Simulation summary

- C4GeSi4Sn (I-4), +1.5% uniaxial strain along [001]: vdW-DF2 strain energy 2.073 meV atom⁻¹, stress along the uniaxial loading direction (positive for tension) 3.231 GPa